HSE06 run on TiAgZnSn (P4mm) finished: ΔH_f = -0.1 eV/atom
mBEEF run on Nb2Fe3Sn2 (R3m) finished: ΔH_f = -0.1 eV/atom
r²SCAN run on NiZnGa2 (P42/mnm) finished: ΔH_f = -0.2 eV/atom
r²SCAN run on ScCu2Sn2 (I4/mmm) finished: ΔH_f = -0.2 eV/atom